DFT results

r2SCAN+rVV10 predicts that the 57Fe Mössbauer spectrum of triclinic C6H8FeN4O3 (P-1, #2) has an isomer shift against α-iron (Fe) of -0.33 mm/s, a quadrupole splitting (Fe) of 0.63 mm/s, a field gradient Vzz (Fe) of 3.27 ×10²¹ V/m² and a field gradient's asymmetry (Fe) of 1.